Simulation summary

Formula; Space group; Case; Theory; Result
Cu2NiO3; Pmmn; -; harmonic phonons (r2SCAN, with PBEsol+U's Born charges); "r2SCAN phonon entropy S_ph(298 K) 126.0 J/(mol K); harmonic phonon specific heat C_ph at 298 K using the r2SCAN functional 121.8 J/(mol K); r2SCAN maximum zone-center phonon frequency without the nonanalytic correction 542 cm-1; max. imag. phonon freq. (r2SCAN, listed as negative, 0 if none) 0 cm-1; min ω_opt(Γ) (r2SCAN, < 0 if imaginary) 91 cm-1; average phonon frequency ⟨ω⟩ calculated with r2SCAN 309 cm-1"
Ti5GaAl2; I4/mmm; -; r²SCAN; "formation energy relative to the convex hull 29 meV atom⁻¹; E_coh per atom 4.57 eV atom⁻¹; total density of states (TDOS) at E_F 0.92 per eV per atom; bare Sommerfeld coefficient 17.36 mJ/(mol K²); volumetric mass density 4.68 g/cm^3"
Co3Al; P-6m2; (11-20) surface, 6.4 Å film; PBEsol+DMFT; Sommerfeld parameter γ 87.60 mJ/(mol K²)
Nb2Cr4Al3C3; C2/c; -; r²SCAN; "formation energy relative to the convex hull 17 meV atom⁻¹; E_coh per atom 5.35 eV atom⁻¹; total density of states (TDOS) at E_F 0.30 per eV per atom; bare Sommerfeld coefficient 8.4 mJ/(mol K²); volumetric mass density 5.88 g/cm^3"
CoAg2AuIn2; P3m1; -; PBEsol+DMFT; Sommerfeld parameter γ 75.60 mJ/(mol K²)
MgZrCoIn; P4/nmm; -; PBEsol+DMFT; Sommerfeld parameter γ 3.544 mJ/(mol K²)
Cu3AuIn; Imma; -; r²SCAN; "formation energy relative to the convex hull 74 meV atom⁻¹; E_coh per atom 3.54 eV atom⁻¹; total density of states (TDOS) at E_F 0.26 per eV per atom; bare Sommerfeld coefficient 3.05 mJ/(mol K²); volumetric mass density 11.39 g/cm^3; DFT+SOC formation energy -0.047 eV atom⁻¹"
YPdSn3; Cmmm; -; r²SCAN; "formation energy relative to the convex hull 60 meV atom⁻¹; E_coh per atom 4.14 eV atom⁻¹; total density of states (TDOS) at E_F 0.27 per eV per atom; bare Sommerfeld coefficient 3.15 mJ/(mol K²); volumetric mass density 7.41 g/cm^3; DFT+SOC formation energy -0.538 eV atom⁻¹"